At the DFT (r2SCAN) level, TaWMoP₃ (P3m1, No. 156) shows a lattice parameter a of 3.256 angstrom and a cell length c of 9.710 angstrom.